DFT results

[r²SCAN] Sr2MgAu3Zn4 [P-4m2]: average volume per atom = 21.4 Å^3/atom
[r²SCAN] orthorhombic Ga3Al2AsSb4 [Imm2], uniaxial strain ε = +1.5% along [010]: average volume per atom = 28.0 Å^3/atom
[r²SCAN] orthorhombic InAl3P2As2 [Cmm2]: average volume per atom = 22.8 Å^3/atom
[r²SCAN] orthorhombic Ti3Ge [Cmcm]: average volume per atom = 16.0 Å^3/atom
[r²SCAN] tetragonal Ti3RuRh2 [P4/mmm]: average volume per atom = 14.6 Å^3/atom
[PET-MAD-S 1.6 (machine-learned potential)] cubic ZrV4Hf [F-43m]: average volume per atom = 16.6 Å^3/atom
[MS-B86bl] tetragonal MoIrPt8 [P4/m]: average volume per atom = 14.8 Å^3/atom
[r²SCAN] orthorhombic Hf6PtZn5 [Immm]: average volume per atom = 17.8 Å^3/atom